Formula, Symmetry, System, Functional, Result
Na2LiMnF6, P21/c, -, r2SCAN+U, average QTAIM charge of Na 0.91 e; average QTAIM charge of Li 0.92 e; average QTAIM charge of Mn 2.03 e; average QTAIM charge of F -0.80 e
Nb2WRe5N12, Amm2, -, DFT-PBEsol, bulk modulus 248 GPa
orthorhombic RbBeScTe₃ (rubidium beryllium scandium telluride), #63, -, r2SCAN+rVV10, electron density-of-states effective mass 1.1 m_0; effective density of states in the conduction band at room temperature 2.8e+19 cm⁻³; spacing of the two lowest CBs 0.13 eV; m_h 0.37 m_0; valence band DOS mass 0.66 m_0; valence-band effective DOS at room temperature 1.4e+19 cm⁻³
tetragonal RbLiS (rubidium lithium sulfide), #129, temp. 300 K, DFT-r2SCAN, 50% thermal conductivity accumulation frequency 40 cm^-1; 90% thermal conductivity accumulation frequency 158 cm^-1
SrZn3(CO3)4, R32, -, DFT-r2SCAN, nearest-neighbour C–O distance 1.28 angstrom; nearest-neighbour Zn–O distance 2.03 angstrom; nearest-neighbour Sr–O distance 2.47 angstrom
rhombohedral Sc₃GaO₆ (scandium gallium oxide), #148, "missing gallium atom, Wyckoff 3b, (x, y, z) = (0, 0, 0.5)", r2SCAN with HSE06 band edges, (2-/3-) triple acceptor level above the valence band 1.88 eV; (2-/3-) triple acceptor level below the conduction band 4.38 eV
trigonal YFeTeO₆, #163, -, r2SCAN+U, nearest-neighbour Te–O distance 1.92 angstrom; nearest-neighbour Fe–O distance 2.02 angstrom; nearest-neighbour Y–O distance 2.30 angstrom
hexagonal intermetallic Ti₅AlSn₃, #193, -, DFT-r2SCAN, maximum spin moment within an atomic sphere 0.61 μB
Ta3Cr2Ru, P4/mmm, -, DFT-r2SCAN, mean interband ε″ (800–2500 nm) 27
orthorhombic HfNb₄O₈ (hafnium niobium oxide), #64, -, DFT-HSE06, enthalpy of formation -2.71 eV/atom
tetragonal Li₂HfZrIr₂Ge₂, #115, -, DFT-r2SCAN, Ge 4s orbital occupancy per atom 1.3; mean energy of the filled germanium 4s states measured from the valence band edge -9.21 eV; Ge 4p orbital occupancy per atom 3.2; mean energy of the filled germanium 4p states measured from the valence band edge -3.30 eV
orthorhombic Li₂VO₂(PO₄), #33, temp. 300 K, DFT-r2SCAN, median velocity of the phonons responsible for heat conduction 3.2 km/s
rhombohedral Y₂Te₃ (yttrium telluride), #166, "antimony atom occupying a tellurium lattice site, Wyckoff site 3a, (x, y, z) = (0, 0, 0), atomic chemical potentials minimizing the defect formation energy", r2SCAN+rVV10 with HSE06 band edges, defect formation energy E^f for a mid-gap Fermi level 0.75 eV
hexagonal intermetallic Co₂TiSn, #194, -, DFT-r2SCAN, color coordinate L* 77; a* (CIELAB colour) 5; CIELAB b* -4; chroma in the CIE L*a*b* colour space 6
tetragonal SiSe₂, #140, -, r2SCAN and r2SCAN+rVV10, optical permittivity ε_opt 4.55; phonon contribution to the static permittivity 1.22; index of refraction 2.13; double refraction 0.486; reflectance in the transparent region below the gap 0.131; electronic polarizability volume 11.7 Å³ per formula unit
t-HfO₂(101) covered by SrZn₂P₂(0001), -, -, r2SCAN+rVV10 with HSE06 band edges, valence band lineup (SrZn₂P₂ measured from HfO₂) 3.55 eV; conduction band lineup (SrZn₂P₂ measured from HfO₂) -1.31 eV
monoclinic NaFe₃Cl₉ (sodium iron chloride), #9, -, r2SCAN+U+rVV10, nearest-neighbour Fe–Cl distance 2.16 angstrom; nearest-neighbour Na–Cl distance 2.66 angstrom
tetragonal TbVO₄ (terbium vanadium oxide), #141, -, DFT-r2SCAN, average QTAIM charge of Tb 2.28 e; average QTAIM charge of V 2.27 e; average QTAIM charge of O -1.14 e
KAgPuCl5, C2/c, -, r2SCAN+rVV10 shifted to the HSE06 gap, long-wavelength limit of the optical refractive index n_∞ 1.69; optical permittivity ε_opt 2.85; refractive index at 589 nm 1.71; long-wavelength birefringence 0.019; birefringence value (Δn) at λ = 589 nm 0.019; V-number 40
orthorhombic KNa₂P (potassium sodium phosphide), #59, "(100) surface plane, film 4.9 angstroms in thickness", PET-OMat-S (machine-learned potential), surface formation energy 0.29 J m⁻²
orthorhombic KYP₂O₇, #63, free holes, r2SCAN+SOC, maximum PF/τ at room temperature 13 ×10¹⁰ W/(m K² s); maximum PF/τ at 600 K 24 ×10¹⁰ W/(m K² s); maximum PF/τ at 900 K 26 ×10¹⁰ W/(m K² s)
cubic intermetallic CaMnAu₂, #225, -, DFT-PBEsol, volume per atom 19.1 Å3/atom
tetragonal Hf₂ZrTiO₈ (hafnium zirconium titanium oxide), #121, -, DFT-PBEsol, frequency of the lowest Γ-point optical mode (negative values denote imaginary frequencies) 65.73 cm^-1
triclinic C₂₀H₃₆N₄O₁₀, #2, -, r2SCAN+rVV10 shifted to the HSE06 gap, index of refraction at 48° to the a-axis for a wavelength of 589 nm 1.50; refractive index at 589 nm at 46° to the c axis 1.65; refractive index at 589 nm in a direction 39° from the b axis 1.73
MnV5O12, C2, -, r2SCAN+SOC, magnetic polarization J (spin only) 0.38 T
tetragonal intermetallic Ti₄CoIr, #123, -, DFT-r2SCAN, volume per atom 14.9 Å3/atom
orthorhombic La₆GeAs₂, #38, -, SevenNet-0 (machine-learned potential), enthalpy of formation -0.87 eV/atom
Hf3SnS7Se, P3m1, -, r2SCAN+D3(BJ), hole effective mass (harmonic mean over directions) 0.333 m_0; optical transition energy (median) 5.235 eV
tetragonal intermetallic ScHfAu₂, #123, -, DFT-r2SCAN, magnitude of the Hf quadrupole coupling constant 483 MHz; Hf NQR frequency ν_NQR (highest line) 104 MHz
ε-Ti₂N, #136, -, DFT-r2SCAN, critical temperature T_c (Coulomb pseudopotential μ* = 0.10) 0.72 K; critical temperature T_c (Coulomb pseudopotential μ* = 0.16) 0.00 K
monoclinic intermetallic CrPt₂Ni₂, #12, cell parameters taken from WPt₂Ni₂, DFT-PBEsol, magnetization M 0.13 Bohr magnetons per atom
hexagonal Y₂CTe, #194, -, r2SCAN+rVV10, magnetization M 0.00 Bohr magnetons per atom